Simulation summary

* Ruddlesden–Popper Ir2Sr3O7 (space group C2/c): r²SCAN net magnetic moment per formula unit 0.00 μB
* Zn6NbTi2 (space group P6/mmm): r²SCAN net moment 0.00 μB/formula unit
* W15Te6Se14S10 (space group P-6): HSE06+D3 net moment 0.00 μB per formula unit
* NbMoTiO6 (space group P-31c): HSE (remark: not the ground state) total magnetic moment per formula unit 3.00 μB